Computed values

r²SCAN gives RhIr$_{2}$Si$_{2}$ (space group P$\bar{3}$m1, No. 164) an E$_{hull}$ of 0.0 meV per atom, an E$_{coh}$ of 6.56 eV per atom, a density of states at the Fermi energy of 0.20 per eV per atom, a band-structure Sommerfeld coefficient γ$_{band}$ of 2.30 mJ/(mol K²), a crystal density of 12.91 g cm⁻³ and a formation enthalpy with spin-orbit coupling of -0.731 eV per atom.
r²SCAN gives La$_{2}$RuAl (space group Cm, No. 8) an E$_{hull}$ of 100 meV per atom, an E$_{coh}$ of 4.81 eV per atom, a density of states at the Fermi energy of 0.80 per eV per atom, a band-structure Sommerfeld coefficient γ$_{band}$ of 7.56 mJ/(mol K²) and a crystal density of 5.70 g cm⁻³.
PBEsol+DMFT gives RuAl2 (space group I4/mmm) an electronic specific heat coefficient of 0.633 mJ/(mol K²).
r2SCAN+rVV10 gives amorphous aluminum scandium oxide (Sc/(Al+Sc) = 0.25) (remark: a learned potential made the glass) a vibrational entropy at 300 K of 1.70 k_B per atom and a zero-point energy per atom of 85.8 meV per atom.
PBEsol+DMFT gives Cu$_{2}$Co$_{2}$PtNi (space group P4/mmm, No. 123) an electronic specific heat coefficient of 135.84 mJ/(mol K²).
r2SCAN+rVV10 gives KBa$_{4}$Sb$_{3}$O (space group I4/mcm, No. 140) an isochoric heat capacity C$_{V}$ at T = 50 K of 121.5 J/(mol K), an isochoric heat capacity C$_{V}$ at T = 100 K of 180.0 J/(mol K), an isochoric heat capacity C$_{V}$ at T = 200 K of 209.7 J/(mol K), an isochoric heat capacity C$_{V}$ at T = 298 K of 217.8 J/(mol K), an isochoric heat capacity C$_{V}$ at T = 600 K of 222.3 J/(mol K) and an isochoric heat capacity C$_{V}$ at T = 1000 K of 224.1 J/(mol K).
r²SCAN gives Y5In (space group P4/mmm) an E$_{hull}$ of 55 meV per atom, an E$_{coh}$ of 4.03 eV per atom, a density of states at the Fermi energy of 0.77 per eV per atom, a band-structure Sommerfeld coefficient γ$_{band}$ of 10.86 mJ/(mol K²) and a crystal density of 4.98 g cm⁻³.
r2SCAN, harmonic, at constant volume gives samarium disulfide (SmS2) (space group C2/m, No. 12) a constant-volume heat capacity at 298 K (r2SCAN, harmonic approximation) of 68.4 J/(mol K).